Computed values

[PBEsol] Sc2SeI4 [I4/mmm]: lowest optical phonon at the zone centre (negative if imaginary) = -100.0 cm⁻¹